DFT results

Within DFT-LDA, TiNiGe (F-43m) (on the lattice of TiPtGe) is found to have a total magnetic moment per atom of 0.00 μB per atom.